Q: What does PET-OMat-S+D3(BJ) (machine-learned potential) give for Cs2PdC2 (P-3m1)?
A: The unit cell volume (Z = 1) is 146.1 Å³ and the volume per atom is 29.22 Å³.

Task: estimate the GAM result for Ba2P (I41/amd).
Answer: unit cell volume 592.7 Å³ and number of formula units Z 4

Task: estimate the PBEsol result for ordered ZnS0.5Se0.5 (P-4m2).
Answer: cell volume (4 atoms) 83.16 Å³

Q: What does HSE06 give for WIr3 (Pm-3m)?
A: The unit cell volume is 57.22 Å³ and the number of formula units Z is 1.

Task: estimate the r2SCAN result for alpha-WC.
Answer: conventional cell volume 20.83 Å³, number of atoms in the cell 2 and volume per atom 10.42 Å³

Task: estimate the SevenNet-l3i5+D3(BJ) (machine-learned potential) result for Zn2HfO4 (Imma).
Answer: volume of the conventional unit cell (Z = 4) 332.7 Å³

Q: What does HSE06 give for LiMgNiZn3 (C2)?
A: The cell volume V is 361.7 Å³ and the number of formula units Z is 4.

Q: What does PBEsol give for CeCu2Si2 (I4/mmm)?
A: The unit cell volume (Z = 2) is 157.7 Å³.

Task: estimate the PBEsol result for LuTlSSe (P-6m2).
Answer: volume of the unit cell 202.4 Å³, number of atoms in the cell 8 and volume per atom 25.30 Å³

Task: estimate the BEEF-vdW result for MgSc3C (Cmmm).
Answer: unit cell volume 395.8 Å³ and number of atoms in the cell 20

Q: What does r2SCAN+rVV10 give for SrZn3Sb3 (R-3)?
A: The unit cell volume (hexagonal axes, Z = 6) is 1154 Å³.

Q: What does r2SCAN give for Mo4BP3 (Cmcm)?
A: The cell volume is 428.2 Å³ and the number of formula units Z is 4.

Q: What does PBEsol give for B1 PbS?
A: The volume of the conventional unit cell (8 atoms) is 204.7 Å³.

Task: estimate the PBEsol result for Cd2TeSO8 (P-4m2).
Answer: volume of the conventional unit cell 325.9 Å³, number of atoms in the cell 12 and volume per atom 27.16 Å³

Task: estimate the SevenNet-0 (machine-learned potential) result for ordered Sn0.25Si0.75O2 (P-4m2).
Answer: unit cell volume 237.9 Å³, number of atoms in the cell 12 and volume per atom 19.83 Å³

Q: What does r2SCAN give for SrMn2As2 (P-3m1)?
A: The conventional cell volume (Z = 1) is 116.2 Å³.

Task: estimate the r2SCAN result for full-Heusler Co2FeSi.
Answer: unit-cell volume (Z = 4) 175.7 Å³

Q: What does PBEsol give for Mg2Y2HgAu3 (I4mm)?
A: The unit cell volume is 328.8 Å³, the number of atoms in the cell is 16 and the volume per atom is 20.55 Å³.

Q: What does r2SCAN+D3(BJ) give for TiW2MoS2Se6 (Pmm2)?
A: The conventional cell volume is 241.0 Å³ and the number of formula units Z is 1.

Task: estimate the r2SCAN result for TaW3C3 (Pm-3m).
Answer: unit cell volume (7 atoms) 80.85 Å³ and volume per atom 11.55 Å³

Q: What does LDA give for HgMgSeTe (R3m)?
A: The conventional cell volume (hexagonal axes) is 356.6 Å³, the number of formula units Z is 3 and the volume per atom is 29.72 Å³.

Q: What does PET-OMAD-S (machine-learned potential) give for pyrite-type SnO2?
A: The cell volume V (12 atoms) is 133.4 Å³ and the volume per atom is 11.12 Å³.

Q: What does r2SCAN+rVV10 give for Ba2AgGaN (P21/m)?
A: The volume of the conventional unit cell (10 atoms) is 271.2 Å³.

Q: What does TM give for In2B2Al3Sb7 (R3m)?
A: The volume of the conventional unit cell (hexagonal axes) is 1141 Å³, the number of atoms in the cell is 42 and the volume per atom is 27.17 Å³.